Task: estimate the r2SCAN+U result for trigonal Ba₃MnNb₂O₉ (barium manganese niobate) (space group P3̄m1, No. 164) (temp. 300 K).
Answer: κ_lat (a axis) 3.9 W/m-K, lattice thermal conductivity along the b axis 3.9 W/m-K and lattice thermal conductivity κl in the c direction 3.2 W/m-K

Q: What does r2SCAN+U give for rhombohedral GeNiO₃ (space group R3̄, No. 148) (temp. 300 K)?
A: The κ_lat is 18 W/m-K, the isotopically pure lattice thermal conductivity is 19 W/m-K, the lattice thermal conductivity at a crystallite size of 100 nm is 9.8 W/m-K, the lattice thermal diffusivity is 5.8 mm²/s, the CV/V is 3.12 MJ/(m³ K) and the heat-capacity-weighted anharmonic phonon linewidth as a percentage of frequency is 1.2.

Q: What does DFT (r2SCAN) give for hexagonal Al₂AuCuO₄ (space group P6̄m2, No. 187) (temp. 300 K)?
A: The κ_lat is 35 W/m-K, the isotopically pure lattice thermal conductivity is 35 W/m-K, the lattice thermal conductivity at a crystallite size of 100 nm is 21 W/m-K, the lattice thermal diffusivity is 12 mm²/s, the CV/V is 2.84 MJ/(m³ K) and the heat-capacity-weighted anharmonic phonon linewidth as a percentage of frequency is 1.2.

Task: estimate the DFT (r2SCAN) result for C38-type manganese aluminum germanide (temp. 600 K) (remark: metallic, and in good metals electrons carry most of the heat; by PBEsol, their part is 17 W/(m K) at 300 K; the lattice part leaves out scattering by electrons, so may be too high).
Answer: κ_lat (a axis) 5.2 W/m-K, lattice thermal conductivity along the b axis 5.2 W/m-K and lattice thermal conductivity κl in the c direction 4.8 W/m-K

Q: What does DFT (r2SCAN) give for NaHF2 (space group Pnnm) (at 300 K)?
A: The κ_lat (a axis) is 3.7 W/m-K and the lattice thermal conductivity κl in the c direction is 5.6 W/m-K.

Q: What does r2SCAN+U give for cubic Ba₂NiWO₆ (barium nickel tungstate) (space group Fm3̄m, No. 225) (temp. 300 K)?
A: The κ_lat is 6.2 W/m-K, the isotopically pure lattice thermal conductivity is 6.3 W/m-K, the lattice thermal conductivity at a crystallite size of 100 nm is 4.4 W/m-K, the lattice thermal diffusivity is 2.5 mm²/s, the CV/V is 2.53 MJ/(m³ K) and the heat-capacity-weighted anharmonic phonon linewidth as a percentage of frequency is 1.4.

Task: estimate the DFT (r2SCAN) result for ilmenite cadmium metastannate (space group R3̄, No. 148) (temp. 300 K).
Answer: κ_lat (a axis) 9.4 W/m-K, lattice thermal conductivity along the b axis 9.4 W/m-K and lattice thermal conductivity κl in the c direction 6.4 W/m-K

Q: What does DFT (r2SCAN) give for rhombohedral BaHgO₂ (space group R3̄m, No. 166) (temp. 600 K)?
A: The κ_lat (a axis) is 2.7 W/m-K, the lattice thermal conductivity along the b axis is 2.7 W/m-K and the lattice thermal conductivity κl in the c direction is 4.5 W/m-K.

Task: estimate the DFT (r2SCAN) result for B-Nb2O5 (space group C2/c) (at 600 K).
Answer: κ_lat 3.8 W/m-K, isotopically pure lattice thermal conductivity 3.8 W/m-K, lattice thermal conductivity at a crystallite size of 100 nm 3.3 W/m-K, lattice thermal diffusivity 1.2 mm²/s, CV/V 3.14 MJ/(m³ K) and heat-capacity-weighted anharmonic phonon linewidth as a percentage of frequency 4.8

Task: estimate the r2SCAN+U result for monoclinic Cr₃CuO₁₆P₄ (space group Pm, No. 6) (temp. 600 K).
Answer: κ_lat (a axis) 5.3 W/m-K, lattice thermal conductivity along the b axis 5.6 W/m-K and lattice thermal conductivity κl in the c direction 5.1 W/m-K

Experimentally, CaWO4 (I41/a) has a thermal conductivity of 4.6 W/(m K) (single crystal).
Q: What does DFT (r2SCAN) give for scheelite calcium tungstate (temp. 300 K)?
A: The κ_lat is 2.9 W/m-K, the isotopically pure lattice thermal conductivity is 2.9 W/m-K, the lattice thermal conductivity at a crystallite size of 100 nm is 2.4 W/m-K, the lattice thermal diffusivity is 1.2 mm²/s, the CV/V is 2.40 MJ/(m³ K) and the heat-capacity-weighted anharmonic phonon linewidth as a percentage of frequency is 2.7.

Q: What does r2SCAN+rVV10 give for tetragonal BaS₂ (barium disulfide) (space group I4/mcm, No. 140) (temp. 300 K)?
A: The κ_lat (a axis) is 3.2 W/m-K, the lattice thermal conductivity along the b axis is 3.2 W/m-K and the lattice thermal conductivity κl in the c direction is 3.2 W/m-K.

Task: estimate the DFT (r2SCAN) result for cubic Au₃Dy₃Sb₄ (space group I4̄3d, No. 220) (temp. 600 K).
Answer: κ_lat 0.67 W/m-K, isotopically pure lattice thermal conductivity 0.69 W/m-K, lattice thermal conductivity at a crystallite size of 100 nm 0.53 W/m-K, lattice thermal diffusivity 0.39 mm²/s, CV/V 1.71 MJ/(m³ K) and heat-capacity-weighted anharmonic phonon linewidth as a percentage of frequency 3.6

Task: estimate the DFT (r2SCAN) result for tetragonal Ag₂MgS₄Ti (space group I4̄, No. 82) (temp. 300 K).
Answer: κ_lat (a axis) 0.66 W/m-K, lattice thermal conductivity along the b axis 0.66 W/m-K and lattice thermal conductivity κl in the c direction 0.62 W/m-K

Q: What does r2SCAN+rVV10 give for monoclinic AsMg₂P₃Sn₂ (space group C2, No. 5) (temp. 600 K)?
A: The κ_lat (a axis) is 7.0 W/m-K, the lattice thermal conductivity along the b axis is 5.8 W/m-K and the lattice thermal conductivity κl in the c direction is 6.3 W/m-K.

Q: What does r2SCAN+rVV10 give for orthorhombic tungsten ditelluride (temp. 600 K)?
A: The κ_lat is 4.6 W/m-K, the isotopically pure lattice thermal conductivity is 4.6 W/m-K, the lattice thermal conductivity at a crystallite size of 100 nm is 3.1 W/m-K, the lattice thermal diffusivity is 2.9 mm²/s, the CV/V is 1.56 MJ/(m³ K) and the heat-capacity-weighted anharmonic phonon linewidth as a percentage of frequency is 1.4.